Calculated properties

## LiVMoO$_{6}$ in Cm, no. 8
DFT (r2SCAN) results
magnetic moment per formula unit: 0.00 μB

## AlSi2ON3 in P21/m
DFT (PBEsol) results
net moment: 0.00 μB per formula unit

## (H$_{3}$O)Sr(HSO$_{4}$)(SO$_{4}$) in P$\bar{1}$, no. 2
r2SCAN+rVV10 results
magnetic moment per formula unit: 0.00 μB

## RbPdH2 in P4/mmm
r2SCAN+rVV10 results
total magnetic moment: 0.00 μB per formula unit

## MgNi(OH)2Cl2 in P3m1
r2SCAN+U+rVV10 results
total spin moment: 2.0 μB/formula unit

## Ba$_{2}$FeSbO$_{6}$ in Fm$\bar{3}$m, no. 225
DFT (r2SCAN) results
net magnetic moment: 0.00 μB per formula unit

## Mn$_{12}$Si$_{3}$Ge in Pm$\bar{3}$m, no. 221
PW91 results
remark: doubtful; another spin order may be lower
total magnetic moment: 4.21 μB/formula unit

## La$_{4}$Cr$_{4}$O$_{11}$ in Pm, no. 6
r2SCAN+U results
net moment per formula unit: 0.00 μB